Na$_2$ZnSiO$_4$ (sodium zinc orthosilicate) in C222$_1$, #20
functional: DFT-PBEsol
volume of the conventional unit cell: 409.1 Å³
number of atoms in the cell: 32

CaInPd$_2$ in P4/mmm, #123
functional: HSE12
cell volume: 76.44 Å³
number of atoms in the cell: 4

zinc-blende AlP in F-43m
functional: PET-MAD-S 1.6 (machine-learned potential)
cell volume V: 164.2 Å³
number of formula units Z: 4

Au$_4$Cu$_2$Li$_2$Zn in C2/m, #12
functional: DFT-PBEsol
unit cell volume (18 atoms): 260.5 Å³